Compound	Space group	Functional	Remark	Result
Pt-Ni-Au compound Pt4NiAu	P4/mmm, tetragonal	DFT-HSE06	doubtful	volume of the conventional unit cell (Z = 1) 89.97 Å³; volume per atom 14.99 Å³
Pt6Si2Ge	P-6	DFT-r2SCAN	-	unit cell volume 133.8 Å³; number of formula units Z 1
YPtB4 (yttrium platinum boride)	I4/mmm, tetragonal	DFT-r2SCAN	-	cell volume (48 atoms) 532.3 Å³
Y5Cu2Te (yttrium copper telluride)	I4/mcm, tetragonal	DFT-r2SCAN	-	unit-cell volume (Z = 4) 812.8 Å³
aluminium	-	DFT-PBE	-	cell volume V (4 atoms) 65.49 Å³; volume per atom 16.37 Å³
W-Ru-Ag compound WRu2Ag	Ama2, orthorhombic	OFR2	-	unit cell volume (16 atoms) 232.7 Å³
Ti4WN5 (titanium tungsten nitride)	I4/m, tetragonal	DFT-r2SCAN	-	unit cell volume (Z = 2) 191.6 Å³
ordered Cs0.75K0.25HO	P1, triclinic	DFT-r2SCAN	-	volume of the conventional unit cell (12 atoms) 211.7 Å³
cadmium silicon diphosphide chalcopyrite	-	DFT-PBEsol	-	unit cell volume (Z = 4) 333.5 Å³; volume per atom 20.84 Å³
Hf3ScTi4As4 (hafnium scandium titanium arsenide)	I4mm, tetragonal	MACE-MPA-0 (machine-learned potential)	-	unit cell volume 408.5 Å³; number of atoms in the cell 24
sodium metagallate	I-42d, tetragonal	DFT (LDA)	-	cell volume V 198.3 Å³; number of formula units Z 4
Cd2SeTe	P3m1, trigonal	PET-MAD-S 1.6+D3(BJ) (machine-learned potential)	-	unit cell volume 125.7 Å³; number of formula units Z 1; volume per atom 31.44 Å³
tantalum(V) chloride	P2_1/c, monoclinic	optB88-vdW	-	volume of the unit cell (24 atoms) 656.4 Å³
K4H3F	Pm-3m, cubic	PET-OMAD-S (machine-learned potential)	-	unit-cell volume (Z = 1) 167.0 Å³
Ba2Pd3Ga	Pmm2	r2SCAN+SOC	-	conventional cell volume (Z = 1) 158.3 Å³
Mn-Co-Pt-Ni compound Mn2CoPt2Ni	P4mm, tetragonal	DFT-HSE06	not the ground state; doubtful: the cell isn't fully relaxed	unit cell volume (6 atoms) 85.09 Å³